Simulation summary

Compound  Method  Remark  Result
cubic InAs(110) grown on tetragonal Cu2ZnGeS4(110)  r²SCAN+rVV10  -  work per unit area to separate the interface into two free surfaces 0.79 J/m²; minimum distance across the interface d_min 2.28 angstrom; interfacial dipole shift -0.22 eV
3C-Ag(111) grown on tetragonal Co2B(101)  r²SCAN+rVV10  -  work per unit area to separate the interface into two free surfaces 2.69 J/m²; minimum distance across the interface d_min 2.37 angstrom; contact potential difference (CPD) 0.109 eV
B3 BeTe(110) grown on cubic NaCl(110), coincidence cell 3  r²SCAN+rVV10  -  work per unit area to separate the interface into two free surfaces 0.677 J/m²; minimum distance across the interface d_min 2.16 angstrom; interfacial dipole shift 2.20 eV
Pnma SnS(100) on R-3m Ge4As2Te7(0001)  r²SCAN+rVV10  -  work per unit area to separate the interface into two free surfaces 0.32 J/m²; minimum distance across the interface d_min 3.45 angstrom; interfacial dipole shift -0.06 eV
Fd-3m LaRh2(100) on Pa-3 RuS2(100)  r²SCAN+rVV10  this method failed a lab check: work of separation  work per unit area to separate the interface into two free surfaces 2.60 J/m²
pyrochlore La2Sn2O7(100) grown on cubic SrTiO3(100)  r²SCAN+rVV10  -  work per unit area to separate the interface into two free surfaces 1.90 J/m²; minimum distance across the interface d_min 1.89 angstrom; interfacial dipole shift -1.10 eV
tetragonal SrS2(100) grown on rhombohedral Bi2Te3(0001)  r²SCAN+rVV10  -  work per unit area to separate the interface into two free surfaces 0.356 J/m²; minimum distance across the interface d_min 3.34 angstrom; interfacial dipole shift -0.0708 eV
I4/mcm CuAl2(110) on P-3m1 CaCd2Sb2(0001)  r²SCAN+rVV10  this method failed a lab check: work of separation  work per unit area to separate the interface into two free surfaces 1.49 J/m²
Sc(0001) in contact with Ta-ended Ta2B(001) (CuAl2 type)  r²SCAN+rVV10  -  reversible work per unit area to separate the interface into two free surfaces 3.44 J/m²; adhesion work (no more than twice the surface energy of the metal) 3.00 J/m²; Young contact angle θY 0 degrees; interfacial distance 2.59 angstrom
bilayer of Sr2FeO3Br  r²SCAN+rVV10  -  energy per unit area required to separate the layers 0.320 J/m²; shear stiffness Ks 29.5 GPa/nm; vertical distance between the layers' facing surface atoms 2.57 angstrom
orthorhombic PtGe(001) grown on tetragonal V3B2(100)  r²SCAN+rVV10  -  work per unit area to separate the interface into two free surfaces 4.01 J/m²; minimum distance across the interface d_min 2.01 angstrom; contact potential difference (CPD) 1.16 eV
hexagonal LaGa2(0001) grown on tetragonal Pd4S(001)  r²SCAN+rVV10  -  work per unit area to separate the interface into two free surfaces 3.65 J/m²; minimum distance across the interface d_min 2.42 angstrom; contact potential difference (CPD) -0.381 eV